Formula, Space group, Theory, Result
rhombohedral Sc4PdZn2Al, "R-3m, rhombohedral", r²SCAN, field gradient Vzz (Pd) 2.68 ×10²¹ V/m²; field gradient's asymmetry (Pd) 0.00; quadrupole coupling size (Pd) 42.7 MHz; highest NQR line (Pd) 12.8 MHz; field gradient Vzz (Zn) 0.44 ×10²¹ V/m²; field gradient's asymmetry (Zn) 0.00
rhombohedral Ca3BiP, "R-3c, rhombohedral", r2SCAN+rVV10, field gradient Vzz (Ca) -6.12 ×10²¹ V/m²; field gradient's asymmetry (Ca) 0.32; quadrupole coupling size (Ca) 6.04 MHz; highest NQR line (Ca) 1.28 MHz; field gradient Vzz (Bi) 15.0 ×10²¹ V/m²; field gradient's asymmetry (Bi) 0.00
rhombohedral Y8Ge3AsTe3, "R-3m, rhombohedral", r2SCAN+rVV10, field gradient Vzz (Ge) 1.63 ×10²¹ V/m²; field gradient's asymmetry (Ge) 0.08; quadrupole coupling size (Ge) 7.74 MHz; highest NQR line (Ge) 1.29 MHz; field gradient Vzz (As) 1.06 ×10²¹ V/m²; field gradient's asymmetry (As) 0.00
monoclinic MnNi2Pt6, "C2/m, monoclinic", r²SCAN, field gradient Vzz (Mn) -2.35 ×10²¹ V/m²; field gradient's asymmetry (Mn) 0.12; quadrupole coupling size (Mn) 18.8 MHz; highest NQR line (Mn) 5.61 MHz; field gradient Vzz (Ni) 4.75 ×10²¹ V/m²; field gradient's asymmetry (Ni) 0.21
trigonal Eu2H3Br, "P-3m1, trigonal", r²SCAN, field gradient Vzz (Eu) 8.73 ×10²¹ V/m²; field gradient's asymmetry (Eu) 0.00; quadrupole coupling size (Eu) 191 MHz; highest NQR line (Eu) 57.2 MHz; field gradient Vzz (Br) 3.45 ×10²¹ V/m²; field gradient's asymmetry (Br) 0.00
Pt5CdSb, P4/mmm, r²SCAN, field gradient Vzz (Cd) 0.19 ×10²¹ V/m²; field gradient's asymmetry (Cd) 0.00; field gradient Vzz (Sb) -2.49 ×10²¹ V/m²; field gradient's asymmetry (Sb) 0.00; quadrupole coupling size (Sb) 32.7 MHz; highest NQR line (Sb) 9.82 MHz
C10H16B2N2O2, C2/c, r2SCAN+rVV10, field gradient Vzz (B) 2.72 ×10²¹ V/m²; field gradient's asymmetry (B) 0.83; quadrupole coupling size (B) 2.67 MHz; highest NQR line (B) 1.48 MHz; field gradient Vzz (O) 14.3 ×10²¹ V/m²; field gradient's asymmetry (O) 0.10
triclinic CaSn2S5, "P-1, triclinic", r2SCAN+rVV10, field gradient Vzz (Ca) 2.10 ×10²¹ V/m²; field gradient's asymmetry (Ca) 0.42; quadrupole coupling size (Ca) 2.08 MHz; highest NQR line (Ca) 0.437 MHz
cubic Hf6Cu7Zn16, "Fm-3m, cubic", r²SCAN, field gradient Vzz (Hf) 20.6 ×10²¹ V/m²; field gradient's asymmetry (Hf) 0.00; quadrupole coupling size (Hf) 1677 MHz; highest NQR line (Hf) 359 MHz
tetragonal Pd4Ag3Te, "I4/mmm, tetragonal", r²SCAN, field gradient Vzz (Pd) 3.48 ×10²¹ V/m²; field gradient's asymmetry (Pd) 0.37; quadrupole coupling size (Pd) 55.5 MHz; highest NQR line (Pd) 16.2 MHz; field gradient Vzz (Te) 2.79 ×10²¹ V/m²; field gradient's asymmetry (Te) 0.00
rhombohedral CsInH, "R-3m, rhombohedral", r2SCAN+rVV10, field gradient Vzz (Cs) 1.41 ×10²¹ V/m²; field gradient's asymmetry (Cs) 0.00; quadrupole coupling size (Cs) 0.117 MHz; highest NQR line (Cs) 0.025 MHz; field gradient Vzz (In) 4.18 ×10²¹ V/m²; field gradient's asymmetry (In) 0.00
La2NiZn3Ge4, P-4m2, r²SCAN, field gradient Vzz (La) -2.77 ×10²¹ V/m²; field gradient's asymmetry (La) 0.88; quadrupole coupling size (La) 13.8 MHz; highest NQR line (La) 2.72 MHz; field gradient Vzz (Ni) -0.65 ×10²¹ V/m²; field gradient's asymmetry (Ni) 0.00
orthorhombic Y2Ni3, "Cmce, orthorhombic", r²SCAN, field gradient Vzz (Y) 4.15 ×10²¹ V/m²; field gradient's asymmetry (Y) 0.77
orthorhombic LiCaLaS3, "Pnma, orthorhombic", r²SCAN, field gradient Vzz (Li) 0.034 ×10²¹ V/m²; field gradient's asymmetry (Li) 0.85; quadrupole coupling size (Li) 0.033 MHz; highest NQR line (Li) 0.018 MHz; field gradient Vzz (Ca) 1.26 ×10²¹ V/m²; field gradient's asymmetry (Ca) 0.56
Ba2In2Al, C2/m, r²SCAN, field gradient Vzz (Al) 0.68 ×10²¹ V/m²; field gradient's asymmetry (Al) 0.76; quadrupole coupling size (Al) 2.41 MHz; highest NQR line (Al) 0.662 MHz
monoclinic C9H4Br3N, "P21/c, monoclinic", r2SCAN+rVV10, field gradient Vzz (N) -9.57 ×10²¹ V/m²; field gradient's asymmetry (N) 0.25; quadrupole coupling size (N) 4.73 MHz; highest NQR line (N) 3.84 MHz
Ba2Pd3Ga5, Ibam, r²SCAN, field gradient Vzz (Ba) 2.40 ×10²¹ V/m²; field gradient's asymmetry (Ba) 0.39; quadrupole coupling size (Ba) 13.7 MHz; highest NQR line (Ba) 7.02 MHz
hexagonal Ca3InO, "P63/mmc, hexagonal", r²SCAN, field gradient Vzz (Ca) 1.75 ×10²¹ V/m²; field gradient's asymmetry (Ca) 0.91; quadrupole coupling size (Ca) 1.72 MHz; highest NQR line (Ca) 0.336 MHz; field gradient Vzz (In) 2.27 ×10²¹ V/m²; field gradient's asymmetry (In) 0.00
tetragonal Ni3Pt12Zn, "P4/mmm, tetragonal", r²SCAN, field gradient Vzz (Zn) 0.08 ×10²¹ V/m²; field gradient's asymmetry (Zn) 0.00; quadrupole coupling size (Zn) 0.237 MHz; highest NQR line (Zn) 0.071 MHz
orthorhombic K2HBO2, "Cmc21, orthorhombic", r²SCAN, field gradient Vzz (K) 1.08 ×10²¹ V/m²; field gradient's asymmetry (K) 0.27; quadrupole coupling size (K) 1.58 MHz; highest NQR line (K) 0.800 MHz; field gradient Vzz (H) 1.35 ×10²¹ V/m²; field gradient's asymmetry (H) 0.06
orthorhombic CoSn4, "Fdd2, orthorhombic", r²SCAN, field gradient Vzz (Co) -1.76 ×10²¹ V/m²; field gradient's asymmetry (Co) 0.94; quadrupole coupling size (Co) 17.9 MHz; highest NQR line (Co) 3.47 MHz
monoclinic FeSiB, "C2/m, monoclinic", r²SCAN, field gradient Vzz (Fe) -5.78 ×10²¹ V/m²; field gradient's asymmetry (Fe) 0.22; field gradient Vzz (Si) 1.88 ×10²¹ V/m²; field gradient's asymmetry (Si) 0.84; field gradient Vzz (B) -0.69 ×10²¹ V/m²; field gradient's asymmetry (B) 0.18
monoclinic Na2PuZr2Se6, "C2/m, monoclinic", r2SCAN+rVV10, field gradient Vzz (Na) -0.17 ×10²¹ V/m²; field gradient's asymmetry (Na) 0.55; quadrupole coupling size (Na) 0.430 MHz; highest NQR line (Na) 0.226 MHz; field gradient Vzz (Zr) -1.59 ×10²¹ V/m²; field gradient's asymmetry (Zr) 0.64
rhombohedral CsAg2CeCl6, "R-3, rhombohedral", r2SCAN+U, field gradient Vzz (Cs) -7.09 ×10²¹ V/m²; field gradient's asymmetry (Cs) 0.00; quadrupole coupling size (Cs) 0.588 MHz; highest NQR line (Cs) 0.126 MHz; field gradient Vzz (Ag) 0.51 ×10²¹ V/m²; field gradient's asymmetry (Ag) 0.00